Calculated properties

formula, symmetry, functional, result
BeCdSn2P4, "I-4, no. 82", r²SCAN, total spin moment per formula unit 0.00 μB
BiCd2O2(AsO4), "Cmc2_1, no. 36", r²SCAN, net magnetic moment 0.00 μB/formula unit